First-principles data

compound & space group & case & method & volume [Å³ per atom] \\
\hline
LaLuCu2O2Se2 & P4mm & -2% biaxial strain in the (100) plane & DFT (PBEsol) & 15.9 \\